First-principles data

ZrMo2SnSe8 (space group P2/m) was studied in rev-vdW-DF2, where its DOS near E_F (about ±0.4 eV) equals 0.477 states/eV per atom.

Within r2SCAN, CaInAlS4 (space group Cmcm) (at 600 K) is found to have a median speed of heat-carrying phonons along the lowest-κ direction of 2.1 km/s and a median τ of heat-carrying phonons along the direction of lowest κ of 6.1 ps.

BaAg2GeSe3S (space group Cm) was studied in r2SCAN+rVV10, where its electron mass parallel to the b-axis equals 0.16 m_0, its electron effective mass at 3° from the normal to the ab plane equals 0.17 m_0 and its electron mass 3° off the a-axis equals 0.28 m_0.

Within r2SCAN, Zr2N (space group P-3m1) is found to have a ΔE_f of -1.34 eV atom⁻¹.